Computed values

Rh-Ir-Cu compound Rh$_{5}$Ir$_{6}$Cu (Immm)
functional: r²SCAN
CIELAB lightness: 91
CIELAB a*: 0.00
b*: 1
C* value in CIELAB color space: 1

Ba2La2Bi3 (I213)
functional: r²SCAN+rVV10
theoretical density: 7.45 g/cm^3
formation energy with respect to competing phases: 50 meV per atom
atomization energy per atom: 4.10 eV/atom
Fermi-level density of states: 0.47 per eV per atom